Q: What does optB86b-vdW give for B4 Co1 Ni7 (Cmm2) (remark: another spin order may be lower)?
A: The magnetic moment is 0.69 μB per formula unit.

Task: estimate the r2SCAN result for vacancy-ordered double perovskite Rb2PdBr6.
Answer: magnetic moment 0.00 μB/formula unit

Q: What does r²SCAN+rVV10 give for Ba2 I1 N2 (C2/c)?
A: The total spin moment is 0.00 μB/formula unit.

Q: What does r2SCAN give for Ge6 Lu1 Mn6 (P6/mmm)?
A: The magnetic moment is 0.00 μB/formula unit.